BiSiTe$_{3}$ [R$\bar{3}$], hole transport by HSE06 with spin–orbit coupling => Seebeck coefficient α for a doping density of 1e+18/cm³ at 300 K 336 uV/K, Seebeck coefficient α for a doping density of 1e+19/cm³ at 300 K 174 uV/K, Seebeck coefficient α for a doping density of 1e+20/cm³ at 300 K 94 uV/K, Seebeck coefficient α for a doping density of 1e+21/cm³ at 300 K 29 uV/K
YMgCuP$_{2}$ [P3m1], electron transport by r2SCAN with spin–orbit coupling (remark: The undoped crystal's own electrons and holes change the coefficient by 10 μV/K or more up to 10¹⁹ per cm³ at 600 K and up to 10²⁰ at 900 K, and the second set's often at heavier doping and lower temperature too. Those values, of which some even have their sign reversed, hang on the gap, and on giving electrons and holes the same relaxation time. r2SCAN usually makes a gap too narrow. HSE06 gives these bands a gap of 0.77 eV) => Seebeck coefficient α for a doping density of 1e+18/cm³ at 300 K -525 uV/K, Seebeck coefficient α for a doping density of 1e+19/cm³ at 300 K -328 uV/K, Seebeck coefficient α for a doping density of 1e+20/cm³ at 300 K -147 uV/K, Seebeck coefficient α for a doping density of 1e+21/cm³ at 300 K -48 uV/K
kuksite (Pb$_{3}$Zn$_{3}$(TeO$_{6}$)(PO$_{4}$)$_{2}$), electron transport by r2SCAN with spin–orbit coupling => Seebeck coefficient α for a doping density of 1e+18/cm³ at 300 K -420 uV/K, Seebeck coefficient α for a doping density of 1e+19/cm³ at 300 K -228 uV/K, Seebeck coefficient α for a doping density of 1e+20/cm³ at 300 K -77 uV/K
Al$_{2}$MoO$_{6}$ [P4$_{2}$/mnm], hole transport by r2SCAN with spin–orbit coupling (remark: The undoped crystal's own electrons and holes change the coefficient by 10 μV/K or more up to 10¹⁸ per cm³ at 900 K, and the second set's often at heavier doping and lower temperature too. Those values hang on the gap, and on giving electrons and holes the same relaxation time. r2SCAN usually makes a gap too narrow. HSE06 gives these bands a gap of 2.21 eV) => Seebeck coefficient α for a doping density of 1e+18/cm³ at 300 K 565 uV/K, Seebeck coefficient α for a doping density of 1e+19/cm³ at 300 K 368 uV/K, Seebeck coefficient α for a doping density of 1e+20/cm³ at 300 K 180 uV/K, Seebeck coefficient α for a doping density of 1e+21/cm³ at 300 K 49 uV/K
orthorhombic Ca$_{2}$Si, hole transport by r2SCAN with spin–orbit coupling (remark: The undoped crystal's own electrons and holes change the coefficient by 10 μV/K or more up to 10¹⁸ per cm³ at 600 K and up to 10¹⁹ at 900 K, and the second set's often at heavier doping and lower temperature too. Those values, of which some even have their sign reversed, hang on the gap, and on giving electrons and holes the same relaxation time. r2SCAN usually makes a gap too narrow. HSE06 gives these bands a gap of 0.71 eV) => Seebeck coefficient α for a doping density of 1e+18/cm³ at 300 K 470 uV/K, Seebeck coefficient α for a doping density of 1e+19/cm³ at 300 K 276 uV/K, Seebeck coefficient α for a doping density of 1e+20/cm³ at 300 K 108 uV/K, Seebeck coefficient α for a doping density of 1e+21/cm³ at 300 K 22 uV/K
monoclinic KYW$_{2}$O$_{8}$, electron transport by HSE06 with spin–orbit coupling => Seebeck coefficient α for a doping density of 1e+18/cm³ at 300 K -715 uV/K, Seebeck coefficient α for a doping density of 1e+19/cm³ at 300 K -517 uV/K, Seebeck coefficient α for a doping density of 1e+20/cm³ at 300 K -319 uV/K, Seebeck coefficient α for a doping density of 1e+21/cm³ at 300 K -127 uV/K
Ba$_{3}$In(BO$_{3}$)$_{3}$ [R$\bar{3}$], hole transport by HSE06 with spin–orbit coupling (remark: The holes are so heavy that they may hop rather than move in bands, which the calculation assumes) => Seebeck coefficient α for a doping density of 1e+18/cm³ at 300 K 793 uV/K, Seebeck coefficient α for a doping density of 1e+19/cm³ at 300 K 594 uV/K, Seebeck coefficient α for a doping density of 1e+20/cm³ at 300 K 396 uV/K, Seebeck coefficient α for a doping density of 1e+21/cm³ at 300 K 199 uV/K
CsAuSe$_{3}$ [C2/c], hole transport by r2SCAN with spin–orbit coupling (remark: The undoped crystal's own electrons and holes change the coefficient by 10 μV/K or more up to 10¹⁸ per cm³ at 900 K, and the second set's often at heavier doping and lower temperature too. Those values hang on the gap, and on giving electrons and holes the same relaxation time. r2SCAN usually makes a gap too narrow. HSE06 gives these bands a gap of 1.71 eV) => Seebeck coefficient α for a doping density of 1e+18/cm³ at 300 K 514 uV/K, Seebeck coefficient α for a doping density of 1e+19/cm³ at 300 K 318 uV/K, Seebeck coefficient α for a doping density of 1e+20/cm³ at 300 K 145 uV/K, Seebeck coefficient α for a doping density of 1e+21/cm³ at 300 K 63 uV/K
La3TaO7 [Cmmm], holes by r2SCAN with spin–orbit coupling => Seebeck coefficient α for a doping density of 1e+18/cm³ at 300 K 714 uV/K, Seebeck coefficient α for a doping density of 1e+19/cm³ at 300 K 516 uV/K, Seebeck coefficient α for a doping density of 1e+20/cm³ at 300 K 319 uV/K, Seebeck coefficient α for a doping density of 1e+21/cm³ at 300 K 137 uV/K
Zn$_{2}$Ni$_{3}$O$_{8}$ [C2/m], electron transport by r2SCAN+U with spin–orbit coupling (remark: The undoped crystal's own electrons and holes change the coefficient by 10 μV/K or more up to 10¹⁹ per cm³ at 900 K, and the second set's often at heavier doping and lower temperature too. Those values hang on the gap, and on giving electrons and holes the same relaxation time. HSE06 gives these bands a gap of 2.32 eV) => Seebeck coefficient α for a doping density of 1e+18/cm³ at 300 K -666 uV/K, Seebeck coefficient α for a doping density of 1e+19/cm³ at 300 K -469 uV/K, Seebeck coefficient α for a doping density of 1e+20/cm³ at 300 K -282 uV/K, Seebeck coefficient α for a doping density of 1e+21/cm³ at 300 K -132 uV/K
GeBr$_{2}$F$_{10}$ [P2$_{1}$/c], electron transport by HSE06 with spin–orbit coupling => Seebeck coefficient α for a doping density of 1e+18/cm³ at 300 K -590 uV/K, Seebeck coefficient α for a doping density of 1e+19/cm³ at 300 K -392 uV/K, Seebeck coefficient α for a doping density of 1e+20/cm³ at 300 K -201 uV/K, Seebeck coefficient α for a doping density of 1e+21/cm³ at 300 K -60 uV/K
CsK2Sb [Fm-3m], electrons by r2SCAN with spin–orbit coupling => Seebeck coefficient α for a doping density of 1e+18/cm³ at 300 K -472 uV/K, Seebeck coefficient α for a doping density of 1e+19/cm³ at 300 K -278 uV/K, Seebeck coefficient α for a doping density of 1e+20/cm³ at 300 K -112 uV/K, Seebeck coefficient α for a doping density of 1e+21/cm³ at 300 K -29 uV/K